[r²SCAN+U] CuRhO3 (space group Cmmm): net magnetic moment μ = 0.00 μB/atom
[r²SCAN+rVV10] RbLi2Au2Sb2 (space group R-3m): bare Drude plasma energy = 3.78 eV, lowest of the three principal unscreened plasma energies = 0.24 eV, energy of the lowest-lying plasmon = 11.00 eV, Q_LSP (−ε′/ε″) at 633 nm = 0.01, solar energy absorption of an opaque layer = 57 %, visible light transmittance of a 10 nm film = 53 %
[r2SCAN meta-GGA] YbCN3H3 (space group P63/m): EFG tensor eigenvalue Vzz for H = 3.70 ×10²¹ V/m², (Vxx − Vyy)/Vzz at the H site = 0.12, magnitude of the H quadrupole coupling constant = 0.256 MHz, highest NQR transition frequency for H = 0.200 MHz
[HSE06 hybrid DFT] VTa5Pt2 (space group P-4m2): electronic DOS in a window of about ±0.2 eV centered on the Fermi energy = 0.526 states/eV per atom, spin polarization near the Fermi level = 10.13 %, maximum atom-resolved spin moment = 1.613 Bohr magnetons
[HSE06 hybrid DFT] La6WO12 (space group R-3), Cl(O), 18f (0.04, 0.86, 0.89): transition level ε(0/1+) measured from the VBM = 3.59 eV, transition level ε(0/1+) measured down from the CBM = 0.98 eV
[r²SCAN+rVV10] AgAu2AlTe4 (space group I-42m): second-order elastic constant C11 = 62.4 GPa, second-order elastic constant C12 = 56.3 GPa, second-order elastic constant C13 = 53.8 GPa, second-order elastic constant C33 = 70.5 GPa, second-order elastic constant C44 = 14.1 GPa, second-order elastic constant C66 = 14.2 GPa
[r2SCAN meta-GGA] NaBiRhO4 (space group Imma): minimum Rh–O interatomic distance = 2.03 Å, minimum Na–O interatomic distance = 2.20 Å, minimum Bi–O interatomic distance = 2.28 Å
[r²SCAN+rVV10] CaS2O3·6H2O (space group P-1): electron effective mass m* = 0.81 m_0
[PET-OMAD-S (machine-learned potential)] Lu3SeS2 (space group P-3m1): V/N = 20.0 Å3/atom
[HSE06 + spin-orbit coupling] SnTa2O6 (space group C2/m), electrons: S at carrier concentration 1e+18 cm⁻³ and T = 300 K = -589 μV/K, S at carrier concentration 1e+19 cm⁻³ and T = 300 K = -392 μV/K, S at carrier concentration 1e+20 cm⁻³ and T = 300 K = -208 μV/K, S at carrier concentration 1e+21 cm⁻³ and T = 300 K = -62 μV/K
[r2SCAN meta-GGA] Co2NiIrGa4 (space group R-3m): density of states at the Fermi level with spin-orbit coupling = 0.24 per eV per atom
[r²SCAN+U] ZnMnTi(PO4)3 (space group Cc): 3d-projected electron count per Zn site in the occupied bands = 10, DOS-weighted average of E − E_VBM over occupied Zn 3d states = -5.50 eV, 3d-projected electron count per Mn site in the occupied bands = 4.8, DOS-weighted average of E − E_VBM over occupied Mn 3d states = -3.86 eV, 3d-projected electron count per Ti site in the occupied bands = 1.9, DOS-weighted average of E − E_VBM over occupied Ti 3d states = -5.12 eV
[r²SCAN+D3(BJ)] RbNaTeCl6 (space group P312), under uniaxial strain of -3.6% in the [1-100] direction: strain-induced change in total energy = 1.064 meV atom⁻¹, uniaxial tensile stress (negative in compression) = -0.294 GPa
[r2SCAN meta-GGA] CaZr4O9 (space group C2/m): minimum Zr–O interatomic distance = 2.01 Å, minimum Ca–O interatomic distance = 2.10 Å
[r2SCAN meta-GGA] TaPtGa (space group P63/mmc): 4p-projected electron count per Ga site in the occupied bands = 2.5, normalized first moment of the occupied Ga 4p projected density of states about EF = -4.16 eV
[DFT (PBEsol)] Ra2LaAsO6 (space group Fm-3m): electron effective mass m* = 0.57 m_0
[r²SCAN+rVV10] Ba3AlS4Cl (space group Pnma): EFG tensor eigenvalue Vzz for Al = -0.98 ×10²¹ V/m², (Vxx − Vyy)/Vzz at the Al site = 0.32, magnitude of the Al quadrupole coupling constant = 3.48 MHz, highest NQR transition frequency for Al = 1.02 MHz, EFG tensor eigenvalue Vzz for Cl = 2.22 ×10²¹ V/m², (Vxx − Vyy)/Vzz at the Cl site = 0.91
[DFT (PBEsol)] Ca2Bi2O7 (space group P-1): frequency of the lowest Γ-point optical mode (negative values denote imaginary frequencies) = 36.81 cm-1
[r²SCAN+rVV10] film of rhombohedral Ga2O3(01-12) on SrCu2O2(100): work of separation = 1.86 J/m^2, d_min (film–substrate) = 1.91 Å, interface dipole potential step ΔV = 1.41 eV
[r2SCAN meta-GGA] Rh2MnAl (space group Fm-3m): V/N = 13.6 Å3/atom
[r²SCAN with HSE06 band edges] red zinc diphosphide, S(P), Wyck. 8b, frac. coords. 0.01 0.02 0.37: free-to-bound emission linewidth at 300 K (hole capture in charge state 0) = 0.42 eV
[HSE06 hybrid DFT] Ag2Cu3 (space group R-3m), (10-11) surface, 4.7 Å film: electronic DOS in a window of about ±0.2 eV centered on the Fermi energy = 0.213 states/eV per atom
[r2SCAN meta-GGA] Ru3Co6Cu5 (space group P3m1), Ag(Ru) (site 2 of 3), dopant: Ag, 16.7% (remark: doubtful: the cells may be in different spin or electronic states, so their differences needn't come from the stated change): total spin magnetic moment of the cell = 22.29 Bohr magnetons
[r²SCAN+rVV10] glassy SnGeTeSe (atomic ratio Sn:Ge:Te:Se = 13:37:29:21) (remark: a learned potential made the glass): density = 5.42 g/cm^3
[r2SCAN meta-GGA] CdRhNpO6 (space group P-31c): formation energy = -1.89 eV atom⁻¹
[r²SCAN+rVV10] KAuAsS3 (space group C2/m): E_hull = 31 meV atom⁻¹, cohesive energy (E_coh) = 3.36 eV atom⁻¹, density = 4.46 g/cm^3, DFT+SOC formation energy = -0.515 eV atom⁻¹
[r²SCAN+U] NaUBr6 (space group C2): E_hull = 12 meV atom⁻¹, density = 4.24 g/cm^3
[r2SCAN meta-GGA] WMo3S7Se (space group P3m1) (remark: doubtful: it includes the strain energy of another functional's geometry): formation energy = -0.94 eV atom⁻¹
[r²SCAN+rVV10] Sr2GaSiP (space group P21/m), 300 K: percentage ratio of third-order to harmonic forces under classical thermal sampling = 20, four-phonon scattering as a percentage of all scattering of heat-carrying phonons = 9, percentage contribution of tunneling to thermal conductivity = 3
[r²SCAN+rVV10 with HSE06 band edges] monolayer WSSe stacked on monolayer PtSeS: conduction band offset Ec(WSSe) − Ec(PtSeS) = 1.19 eV
[HSE06 hybrid DFT] YAG (Y3Al5O12) (space group Ia-3d), Ti on Y's site: photoluminescence linewidth at 300 K for recombination of a conduction-band electron with the defect in charge state +1 = 0.71 eV
[r2SCAN meta-GGA] Mg16AgAl12 (space group R3m): Ag 4d projected DOS at the Fermi level (states/eV per Ag atom) = 0.050, Al 3p projected DOS at the Fermi level (states/eV per Al atom) = 0.29